Calculated properties

Hg2SSe (P3m1) / PET-OMat-S+D3(BJ) (machine-learned potential) / unit cell volume: 332.4 Å³ / number of formula units Z: 3
Ti2VPt (Ama2) / r2SCAN+rVV10 / unit cell volume (16 atoms): 238.6 Å³ / volume per atom: 14.91 Å³
MoTiGaC (P-3m1) / DFT-r2SCAN / conventional cell volume (Z = 2): 107.0 Å³
HfPb2GeO8 (Cmm2) / DFT-PBEsol / cell volume V (Z = 2): 297.9 Å³
Cs2SCl4IBr (I4mm) / DFT-r2SCAN / cell volume: 596.2 Å³ / number of atoms in the cell: 18
Mn3Cd11 (C2/m) / DFT-PBEsol / unit cell volume (28 atoms): 528.5 Å³ / volume per atom: 18.88 Å³
Al3CoNi (P3m1) / DFT-HSE06 / unit cell volume: 66.68 Å³ / number of atoms in the cell: 5
PdTe (Fm-3m) / DFT-PBEsol / unit cell volume (8 atoms): 166.9 Å³
CsRbCa2HfNb2O10 (P21) / DFT-r2SCAN / unit cell volume (Z = 2): 499.5 Å³
AlB2-type HfB2 (P6/mmm) / r2SCAN+rVV10 / volume of the unit cell: 29.49 Å³ / number of formula units Z: 1 / volume per atom: 9.830 Å³
Ta5ReRu4 (R-3m) / DFT-PBE / cell volume V (hexagonal axes): 483.6 Å³ / number of formula units Z: 3
Rb4HfS4 (I-42m) / r2SCAN+rVV10 / volume of the conventional unit cell: 767.2 Å³ / number of atoms in the cell: 18 / volume per atom: 42.62 Å³
LiInTe2 (R-3m) / r2SCAN+rVV10 / unit cell volume (hexagonal axes): 322.4 Å³ / number of formula units Z: 3
CaSn2Te3 (Immm) / PET-OMAD-S (machine-learned potential) / cell volume (Z = 2): 377.8 Å³
MgMnP2O7 (P21/c) / r2SCAN+U / conventional cell volume (Z = 4): 501.6 Å³
ScIn2GaO6 (R3) / DFT-PBE / unit cell volume (hexagonal axes, 30 atoms): 361.6 Å³ / volume per atom: 12.05 Å³
Sr3Zn3Al2 (Cmcm) / DFT-r2SCAN / cell volume V: 831.7 Å³ / number of atoms in the cell: 32
Pb2SeTe (I-42d) / DFT-PBEsol / cell volume V (16 atoms): 682.4 Å³
Sc5AsTe4 (Immm) / DFT-r2SCAN / unit cell volume: 490.1 Å³ / number of formula units Z: 2
AuBi (Cmcm) / DFT-r2SCAN / unit cell volume (Z = 4): 194.5 Å³
C8H18N2Se4 (C2/m) / HSE06+D3 / volume of the unit cell (64 atoms): 765.8 Å³
Cd3S2Se (P63mc) / BEEF-vdW / unit-cell volume: 335.0 Å³ / number of atoms in the cell: 12
HfAl2F8 (C2/m) / DFT-r2SCAN / cell volume (Z = 2): 289.9 Å³
Pb3Sn3SSe5 (P3m1) / DFT-PBEsol / unit cell volume: 322.2 Å³ / number of atoms in the cell: 12 / volume per atom: 26.85 Å³